A Cu-on-Be substitution (Cu_Be) in LiBeP (P4/nmm) (Δμ at the growth limit of lowest defect ΔH_f) was studied in r2SCAN with HSE06 band edges, where its formation energy E_f of the defect with charge 0 for a Fermi level at the top of the valence band equals 0.62 eV and its formation energy E_f of the defect with charge -1 for a Fermi level at the top of the valence band equals 0.84 eV. Within r2SCAN+rVV10, Cs4HgSb2 (R-3m) is found to have a m_e* of 0.31 m_0. MgSe2O7 (P-1) was studied in r2SCAN shifted to the HSE06 gap, where its n (λ = 589 nm, E at 49° to b) equals 1.67, its real part of the refractive index at 589 nm with the electric field 35° off the a axis equals 1.68 and its refractive index at 37° from [001] at a wavelength of 589 nm equals 1.69. Within r2SCAN+rVV10, C8H8N2OS (P-1) is found to have a m_h* at 4° from [111] of 1.4 m_0, a m_h* at 11° from [11−1] of 3.5 m_0 and a m_h* at 19° from [1−10] of 10 m_0.